{"compound": "π-phase Ni2Cr3N", "method": "r²SCAN", "electronic DOS at the Fermi energy [per eV per atom]": 0.66}
{"compound": "LiCsSe", "space_group": "P-6m2, no. 187", "method": "GGA-PBEsol", "remark": "without LO-TO splitting", "maximum zone-center phonon frequency (no LO-TO splitting) [cm⁻¹]": 333}
{"compound": "BiLa6Se3S2", "space_group": "C2/m, no. 12", "method": "r²SCAN+rVV10", "avg. Im ε_inter for λ from 800 to 2500 nm": 12}
{"compound": "Ga3Mn", "space_group": "P42/mnm, no. 136", "method": "r²SCAN", "largest local moment [μ_B]": 2.08, "spontaneous magnetization [T]": 0.00, "magnitude of the spin polarization at the Fermi level [%]": 0.00, "energy by which FM order is favored over the best competing order [meV per magnetic atom]": -39}